| Formula | Symmetry | Case | Method | Remark | Result | experimental value |
|---|---|---|---|---|---|---|
| Cd4Te3S | Pmn21 | Te on Cd's site, site 2a at 0 0.83 0.46 | r²SCAN+rVV10 with HSE06 band edges | - | (2+/1+) double donor level above the valence band 0.14 eV; (2+/1+) double donor level below the conduction band 1.50 eV; (1+/0) donor level above the valence band 0.60 eV; donor ionization energy (1+/0) 1.04 eV; acceptor ionization energy (0/1-) 1.44 eV; (0/1-) acceptor level below the conduction band 0.20 eV | - |
| InBr₃ | R3̄ | native In interstitial (Inᵢ) | r²SCAN+rVV10 with HSE06 band edges | further charges may be stable | (3+/2+) triple donor level above the valence band 1.74 eV; (3+/2+) triple donor level below the conduction band 2.06 eV; (2+/1+) double donor level above the valence band 1.84 eV; (2+/1+) double donor level below the conduction band 1.97 eV; (1+/1-) transition level above the valence band 3.19 eV; (1+/1-) transition level below the conduction band 0.61 eV | - |
| 6H-SiC | P63mc | N on C's site, site 2a at 0 0 0.37 | r²SCAN with HSE06 band edges | further charges may be stable | (1+/0) donor level above the valence band 2.83 eV; donor ionization energy (1+/0) 0.08 eV | SiC (6H, P63mc): defect level below the conduction band 140 meV, or 0.14 eV (for N, donor, cubic site), defect level below the conduction band 0.142 eV (for N, donor) |
| Sr3In2P4 | Pnnm | P vacancy, site 4g at 0.24 0.57 0 | DFT-HSE06 | - | (1+/0) donor level above the valence band 0.94 eV; donor ionization energy (1+/0) 0.39 eV; acceptor ionization energy (0/1-) 1.10 eV; (0/1-) acceptor level below the conduction band 0.23 eV | - |
| HgIn₄P₄S | R3m | S-site vacancy (V_S) | DFT-HSE06 | - | (2+/0) transition level above the valence band 0.59 eV; (2+/0) transition level below the conduction band 0.58 eV | - |
| bixbyite In₂O₃ | - | Ti-Mg pair (Ti_In–Mg_In) | PBE0 | - | (1+/0) donor level above the valence band 0.82 eV | - |
| a-TiO₂ | - | Fe dopant on a Ti site (Fe_Ti), site-averaged | DFT-HSE06 | this method failed its lab check; a learned potential made the glass | acceptor ionization energy (0/1-) 1.16 eV; (0/1-) acceptor level below the conduction band 3.08 eV; (1-/2-) double acceptor level above the valence band 3.19 eV; (1-/2-) double acceptor level below the conduction band 1.05 eV | - |
| AgIn₂AsS₂ | I4̄m2 | C dopant on an As site (C_As) | r²SCAN+rVV10 with HSE06 band edges | - | acceptor ionization energy (0/1-) 0.06 eV; (0/1-) acceptor level below the conduction band 0.74 eV | - |
| TlAgTe | Pnma | native Ag interstitial (Agᵢ) | DFT-HSE06 | - | (1+/0) donor level above the valence band 1.08 eV; donor ionization energy (1+/0) 0.00 eV | - |
| Na14Mg2Te9 | P-3 | N on Te's site, site 6g at 0.05 0.69 0.66 | DFT-HSE06 | - | (2+/1+) double donor level above the valence band 0.64 eV; (2+/1+) double donor level below the conduction band 2.39 eV; (1+/0) donor level above the valence band 0.95 eV; donor ionization energy (1+/0) 2.08 eV; acceptor ionization energy (0/1-) 1.66 eV; (0/1-) acceptor level below the conduction band 1.37 eV | - |
| Na₂CaP₂S₆·8H₂O | C2/c | F dopant on an O site (F_O) | DFT-HSE06 | - | (1+/1-) transition level above the valence band 2.27 eV; (1+/1-) transition level below the conduction band 2.21 eV | - |
| wurtzite-derived Mg2SbN3 | Cmc21 | Li on Mg's site | DD-RSH-CAM | further charges may be stable | (1+/0) donor level above the valence band 1.32 eV; donor ionization energy (1+/0) 2.00 eV; acceptor ionization energy (0/1-) 1.61 eV; (0/1-) acceptor level below the conduction band 1.72 eV | - |
| InSiP₃ | Pnma | C dopant on a P site (C_P), direct coordinates 0.13 0.25 0.1, Wyckoff symbol 4c | r²SCAN with HSE06 band edges | - | acceptor ionization energy (0/1-) 0.02 eV; (0/1-) acceptor level below the conduction band 0.49 eV | - |
| α-SnO | P4/nmm | F on O's site next to interstitial H | DFT-r2SCAN | - | (2+/0) transition level above the valence band 0.00 eV | - |
| YAlTeO₆ | P3̄1c | Mg dopant on an Al site (Mg_Al) | DFT-HSE06 | further charges may be stable | acceptor ionization energy (0/1-) 0.82 eV; (0/1-) acceptor level below the conduction band 4.82 eV | - |
| La₃BeAlS₇ | P6₃ | Be antisite on the Al site (Be_Al) | DFT-HSE06 | - | (1+/1-) transition level above the valence band 0.30 eV; (1+/1-) transition level below the conduction band 2.71 eV | - |
| AgMg₂AlTe₄ | I4̄2m | Te-site vacancy (V_Te) | r²SCAN+rVV10 with HSE06 band edges | - | (2+/0) transition level above the valence band 0.75 eV; (2+/0) transition level below the conduction band 1.93 eV; acceptor ionization energy (0/1-) 1.90 eV; (0/1-) acceptor level below the conduction band 0.78 eV; (1-/2-) double acceptor level above the valence band 2.50 eV; (1-/2-) double acceptor level below the conduction band 0.18 eV | - |
| Li₈Nb₂O₉ | P1̄ | native Li interstitial (Liᵢ) | r²SCAN with HSE06 band edges | further charges may be stable | (1+/0) donor level above the valence band 4.25 eV; donor ionization energy (1+/0) 0.69 eV | - |
| In₂Se₃ | Imm2 | As dopant on a Se site (As_Se), Wyckoff 4d, x = 0, y = 0.35, z = 0.21 | DFT-HSE06 | - | acceptor ionization energy (0/1-) 0.10 eV; (0/1-) acceptor level below the conduction band 1.03 eV | - |
| β-RuP₄ | - | Se dopant on a P site (Se_P), crystallographic site 2i, (x, y, z) = (0.18, 0.16, 0.78) | r²SCAN with HSE06 band edges | further charges may be stable | (1+/0) donor level above the valence band 1.91 eV; donor ionization energy (1+/0) 0.02 eV | - |
| Ba2HfO4 | I4/mmm | Sm on Ba's site | DFT-HSE06 | further charges may be stable; 4f levels left out | (1+/0) donor level above the valence band 4.85 eV; donor ionization energy (1+/0) 0.00 eV | - |
| CaV₂O₆ | C2/m | vanadium antisite on the Ca site | r²SCAN with HSE06 band edges | - | (3+/2+) triple donor level above the valence band 1.31 eV; (3+/2+) triple donor level below the conduction band 3.20 eV; (2+/1+) double donor level above the valence band 2.10 eV; (2+/1+) double donor level below the conduction band 2.41 eV; (1+/0) donor level above the valence band 3.17 eV; donor ionization energy (1+/0) 1.34 eV | - |
| 2H-WS2 | P63/mmc | interstitial Ru | DFT-HSE06 | - | (2+/1+) double donor level above the valence band 0.32 eV; (2+/1+) double donor level below the conduction band 1.27 eV; (1+/0) donor level above the valence band 0.55 eV; donor ionization energy (1+/0) 1.04 eV; acceptor ionization energy (0/1-) 1.04 eV; (0/1-) acceptor level below the conduction band 0.55 eV | - |
| Sb₂Te₂S | R3̄m | N dopant on a Te site (N_Te) | DFT-HSE06 | - | acceptor ionization energy (0/1-) 0.00 eV; (0/1-) acceptor level below the conduction band 0.46 eV | - |
| K₄ZnAs₂ | R3̄m | As antisite on the Zn site (As_Zn) | r²SCAN+rVV10 with HSE06 band edges | - | (1+/0) donor level above the valence band 0.38 eV; donor ionization energy (1+/0) 1.05 eV | - |
| CuPdSbS3 | P212121 | Cu on Pd's site | r²SCAN with HSE06 band edges | - | acceptor ionization energy (0/1-) 1.05 eV; (0/1-) acceptor level below the conduction band 0.29 eV | - |
| GaAl2N3 | Cm | interstitial H | DD-RSH-CAM | - | (1+/1-) transition level above the valence band 3.53 eV; (1+/1-) transition level below the conduction band 1.89 eV | - |
| PNF₂ | Cmc2₁ | O dopant on a N site (O_N) | r²SCAN+rVV10 with HSE06 band edges | further charges may be stable | (1+/1-) transition level above the valence band 3.85 eV; (1+/1-) transition level below the conduction band 3.81 eV | - |
| amorphous Hf2Si2O5N2 | - | interstitial Cl, mean over sites | DFT-HSE06 | this method failed its lab check in oxides; a learned potential made the glass | (1+/0) donor level above the valence band 1.44 eV; donor ionization energy (1+/0) 2.95 eV; acceptor ionization energy (0/1-) 1.20 eV; (0/1-) acceptor level below the conduction band 3.18 eV; (1+/1-) transition level above the valence band 1.32 eV; (1+/1-) transition level below the conduction band 3.07 eV | - |
| Bi2S6O21 | P-1 | O vacancy, site 2i at 0.23 0.7 0.03 | DD-RSH-CAM | further charges may be stable | acceptor ionization energy (0/1-) 5.68 eV; (0/1-) acceptor level below the conduction band 2.72 eV | - |
| Ba2YGaTe5 | Cmc21 | La on Ba's site, site 4a at 0 0.13 0.36 | r²SCAN+rVV10 with HSE06 band edges | - | (1+/0) donor level above the valence band 1.06 eV; donor ionization energy (1+/0) 0.02 eV | - |
| Ca₂BiGaO₆ | P2₁/c | Sn dopant on a Bi site (Sn_Bi) | DFT-HSE06 | further charges may be stable | (1+/1-) transition level above the valence band 1.07 eV; (1+/1-) transition level below the conduction band 1.68 eV | - |